Simulation summary

* ordered Mg0.5Zn0.5S [P-4m2, No. 115], zinc-on-sulfur antisite, at the defect's most favorable μ limit: r²SCAN with HSE06 band edges (remark: further charges may be stable) formation energy (EF = Eg/2) 2.75 eV